r2SCAN predicts that triclinic Al$_2$Cu$_2$O$_5$ [P$\bar{1}$, no. 2] has a cell volume (Z = 2) of 176.8 Å³ and a volume per atom of 9.820 Å³.
r2SCAN gives monoclinic GeO$_4$Pt [P2/m, no. 10] a unit cell volume of 60.66 Å³ and a number of formula units Z of 1.
PBEsol gives tetragonal Bi$_2$GeSe$_2$Te$_2$ [I$\bar{4}$m2, no. 119] a unit-cell volume of 406.8 Å³, a number of formula units Z of 2 and a volume per atom of 29.06 Å³.
PBEsol predicts that hexagonal AlCrN$_2$Ti$_4$ [P$\bar{6}$m2, no. 187] has a cell volume V of 100.2 Å³ and a number of formula units Z of 1.
PET-OMAD-S (machine-learned potential) gives monoclinic As$_3$Ga$_7$P$_4$ [Cm, no. 8] a cell volume of 592.7 Å³ and a number of formula units Z of 2.
rev-vdW-DF2 gives trigonal NbS$_2$Se$_4$Ti$_2$ [P3m1, no. 156] a volume of the unit cell of 185.9 Å³ and a number of formula units Z of 1.
PBEsol predicts that NaMnH3 [Pm-3m] (remark: not the ground state) has a unit cell volume of 50.38 Å³ and a number of formula units Z of 1.
PET-MAD-S 1.6 (machine-learned potential) gives hexagonal platinum [P6$_3$/mmc, no. 194] a unit cell volume of 61.85 Å³ and a number of atoms in the cell of 4.